DFT results

Within r2SCAN+U, beta-Co2As2O7 [C2/m] is found to have a density of 4.80 g/cm³.